{"formula": "NaAl2S3I", "sg": "Cm", "xc": "r²SCAN+rVV10", "computed electronic band gap [eV]": 2.88}
{"formula": "La2PdPtGe2N2", "sg": "No. 115", "xc": "LAK", "computed electronic band gap [eV]": 0.00}
{"formula": "SbAsS3", "sg": "No. 62", "xc": "HSE06 hybrid DFT", "computed electronic band gap [eV]": 1.90, "experimental value": "SbAsS3 (amorphous): optical gap = 1.87 eV (film, 298 K, indirect allowed Tauc fit, after 532 nm laser illumination, optical transmission)"}
{"formula": "YIrPtGe2", "sg": "No. 129", "xc": "HSE06 hybrid DFT", "computed electronic band gap [eV]": 0.00}
{"formula": "Sc3SI4Br3", "sg": "No. 156", "xc": "r²SCAN+rVV10", "computed electronic band gap [eV]": 1.95}
{"formula": "CaLaScHfO6", "sg": "Pc", "xc": "HSE06 hybrid DFT", "computed electronic band gap [eV]": 5.90}
{"formula": "AgScTe2", "sg": "P-3m1", "xc": "HSE06 hybrid DFT", "computed electronic band gap [eV]": 0.82}
{"formula": "CaCoF6", "sg": "No. 166", "case": "on the lattice of BaCoF6", "xc": "r2SCAN meta-GGA", "remark": "doubtful", "computed electronic band gap [eV]": 0.87}
{"formula": "K3Os(SO2)(CN)4·H2O", "sg": "No. 2", "xc": "r²SCAN+rVV10", "computed electronic band gap [eV]": 2.64}
{"formula": "K3AgNp2O9", "sg": "No. 164", "xc": "HSE06 hybrid DFT", "computed electronic band gap [eV]": 1.96}
{"formula": "Zn2Ga2AlAs3S2", "sg": "R3m", "xc": "HSE06 hybrid DFT", "computed electronic band gap [eV]": 1.60}
{"formula": "Zr2NiPd", "sg": "Pmc21", "xc": "HSE06 hybrid DFT", "computed electronic band gap [eV]": 0.00}
{"formula": "La2Bi2O7", "sg": "No. 227", "xc": "HSE06 hybrid DFT", "computed electronic band gap [eV]": 0.00}
{"formula": "Ba2Pd6AuSb", "sg": "No. 12", "xc": "HSE06 hybrid DFT", "computed electronic band gap [eV]": 0.00}
{"formula": "RbCuBr2F", "sg": "P21/m", "xc": "HSE06 hybrid DFT", "computed electronic band gap [eV]": 2.27}
{"formula": "La3Ni6Zn5", "sg": "Immm", "xc": "r2SCAN meta-GGA", "computed electronic band gap [eV]": 0.00}
{"formula": "Zr4FeIr3", "sg": "I4/mmm", "xc": "HSE06 hybrid DFT", "computed electronic band gap [eV]": 0.00}
{"formula": "VCuGa2", "sg": "No. 123", "xc": "BLYP", "computed electronic band gap [eV]": 0.00}
{"formula": "Li2HgGeS2Se2", "sg": "No. 42", "case": "on the lattice of Li2HgSiS2Se2", "xc": "r2SCAN meta-GGA", "computed electronic band gap [eV]": 1.62}
{"formula": "Fe4Ti2O9", "sg": "P-1", "xc": "HSE06 hybrid DFT", "computed electronic band gap [eV]": 1.49}
{"formula": "Rb3VF6", "sg": "No. 12", "xc": "r²SCAN+U", "computed electronic band gap [eV]": 1.88}
{"formula": "MnFeNi4Si2", "sg": "No. 123", "xc": "HSEsol", "computed electronic band gap [eV]": 0.00}
{"formula": "WNbMo4", "sg": "No. 164", "xc": "OFR2", "computed electronic band gap [eV]": 0.00}
{"formula": "Mg4Sb2N", "sg": "No. 139", "xc": "HSE03", "computed electronic band gap [eV]": 0.00}